Simulation summary

## defect chalcopyrite ZnGa2Se4 in I-4, Ag substituting for Zn, 1 in 5
hybrid DFT (HSE06) results
computed widest gap near the Fermi level: 2.319 eV
computed gap between filled and empty levels: 0.000 eV
expt.: undoped ZnGa2Se4 (defect chalcopyrite, I-4): band gap 2.2 eV (298 K, approximate)

## MgHgSe2 in Pmn21, Sb substituting for Se (next to 1 Hg and 3 Mg), 1 in 16
hybrid DFT (HSE06) results
computed widest gap near the Fermi level: 0.862 eV
computed gap between filled and empty levels: 0.000 eV

## In3AlAs2Sb2 in Fmm2
M05 results
computed widest gap near the Fermi level: 1.208 eV
computed gap between filled and empty levels: 1.208 eV

## Rb5AgO2Te in P4/mmm, Pb_{Ag}, substituted fraction x = 1/4
hybrid DFT (HSE06) results
remark: doubtful
computed widest gap near the Fermi level: 1.243 eV

## MgTe (magnesium telluride) in R-3m
MS-B86bl results
computed widest gap near the Fermi level: 2.458 eV
computed gap between filled and empty levels: 2.458 eV
expt.: MgTe (phase not stated): band gap 3.5 eV (approximate)

## beta-K2SO4-type dibarium silicate
r2SCAN+rVV10 results
computed widest gap near the Fermi level: 5.409 eV
computed gap between filled and empty levels: 5.409 eV

## Rb2CaCdF6 in Fm-3m
hybrid DFT (HSE06) results
computed widest gap near the Fermi level: 7.183 eV
computed gap between filled and empty levels: 7.183 eV

## ZnInNO in Pmc21
DFT (r2SCAN) results
computed widest gap near the Fermi level: 0.201 eV
computed gap between filled and empty levels: 0.201 eV